First-principles data

- SnPtO4 [I4_1md, No. 109]: DFT-r2SCAN incompressibility 228 GPa
- In2AgAsTe2 [I-4m2, No. 119]: DFT-PBEsol incompressibility 48 GPa
- Al3Co2Fe [P4/mmm, No. 123]: DFT-r2SCAN incompressibility 160 GPa
- HfMoSe4 [P-3m1]: rVV10 incompressibility 39 GPa